DFT results

[r2SCAN] rhombohedral Mo2AlC (molybdenum aluminum carbide) (R3m): perceptual lightness L* = 75, a* = 5, b* = 5, colour coordinate C* (CIELAB) = 7
[r2SCAN] hexagonal LiHf4B6 (lithium hafnium boride) (P-6m2): formation energy = -0.81 eV atom⁻¹
[PBEsol+DMFT at 600 K with a fixed double counting] triclinic BaV8O16 (barium vanadium oxide) (P-1), double counting: fixed, bands: pbesol, kelvin: 600: magnetic-ion share of the DMFT DOS at the gap edge where that share is smaller (0 if gapless or if a wide band sets the gap) = 0.00 %
[mBEEF] tetragonal Rb2TeO4 (I4/mmm): volume = 16.5 Å³/atom